Simulation summary

r²SCAN predicts that K2SrSnS4 (I-42m) (-4.5% biaxial strain in the (001) plane, other dimensions held) has a lowest q = 0 optical phonon frequency ν_opt (minus sign if imaginary) of 78.26 cm⁻¹, an ε_∞ (isotropic average) of 4.513, a static refractive index n(0) averaged over directions of 2.124 and a birefringence (n_e − n_o) of 0.069.
r²SCAN predicts that Ag8In2Ga3 (P2/m) has an electronic density of states at the Fermi level N(E_F) of 0.29 per eV per atom.
r²SCAN predicts that MgCs2HF3 (Immm, No. 71) has a mean net atomic charge of Cs from Bader analysis of 0.87 e, a mean net atomic charge of Mg from Bader analysis of 1.76 e, a mean net atomic charge of H from Bader analysis of -0.78 e and a mean net atomic charge of F from Bader analysis of -0.91 e.
r²SCAN gives an AuMoTi2(110) slab (P4/mmm, No. 123) (film thickness 6.8 Å) an avg. NN distance r_NN of 2.664 Å, a film thickness measured between the outermost atomic centers of 4.437 Å and a minimum nearest-neighbour distance of 2.604 Å.